Computed values

At the DFT (r2SCAN) level, Zr5Ir3B (space group P63/mcm) shows a volume of the unit cell (Z = 2) of 318.8 Å³.
According to DFT (PBEsol), SnCsCl2Br (space group #123) has a volume of the unit cell of 176.8 Å³ and a number of formula units Z of 1.
According to PET-OMAD-S+D3(BJ) (machine-learned potential), sinoite (Si2N2O) has a volume of the unit cell (Z = 4) of 235.0 Å³.
At the r2SCAN+rVV10 level, RuSr2IO6 (space group #148) shows a volume of the unit cell (hexagonal axes) of 1375 Å³ and a number of atoms in the cell of 90.
At the vdW-DF-C09 level, CaSrBa2S4 (space group #65) shows a volume of the unit cell of 460.1 Å³ and a number of formula units Z of 2.
At the DFT (r2SCAN) level, Pd3Sn (space group R-3m) shows a volume of the unit cell (hexagonal axes, Z = 3) of 193.1 Å³.
At the MACE-MPA-0 (machine-learned potential) level, In3Al2P2As3 (space group Imm2) shows a volume of the unit cell of 515.4 Å³ and a number of atoms in the cell of 20.
At the DFT-LDA level, PtPd2Co2 (space group #107) shows a volume of the unit cell of 127.5 Å³ and a number of atoms in the cell of 10.
At the hybrid DFT (HSE06) level, SnSi5 (space group P3m1) shows a volume of the unit cell (Z = 1) of 133.2 Å³ and a volume per atom of 22.21 Å³.
At the hybrid DFT (HSE06) level, Sn3Au3CoIn2 (space group #156) (remark: not the ground state) shows a volume of the unit cell of 208.5 Å³ and a number of formula units Z of 1.
According to PET-OMAD-S (machine-learned potential), LiAgPtSn (space group F-43m) has a volume of the unit cell of 261.5 Å³ and a number of atoms in the cell of 16.
At the DFT (PBE) level, KSb (space group #14) shows a volume of the unit cell of 634.2 Å³, a number of formula units Z of 8 and a volume per atom of 39.64 Å³.